r2SCAN+U predicts that Nd2MgFeO6 in P2_1/c has a unit cell volume of 235.8 Å³ and a number of formula units Z of 2. r2SCAN+rVV10 predicts that PaI2Br2 in Pbam has a volume of the conventional unit cell of 397.1 Å³, a number of formula units Z of 2 and a volume per atom of 39.71 Å³.